Simulation summary

At the r²SCAN+rVV10 level, the sodium strontium thorium sulfide Na<sub>2</sub>Sr<sub>3</sub>ThS<sub>6</sub> (C2/m) shows an E<sub>hull</sub> of 14 meV/atom, a cohesive energy of the solid of 4.93 eV atom⁻¹, a calculated density of 3.98 g/cm3 and a formation energy with SOC of -2.186 eV atom⁻¹. At the r²SCAN+U level, Ba2FeOsO6 (R-3m) shows an unsigned on-site spin magnetic moment (Fe, w/ SOC) of 3.84 μB, an unsigned on-site spin magnetic moment (Os, w/ SOC) of 1.20 μB and a total spin moment (SOC included) of 2.09 μB per formula unit.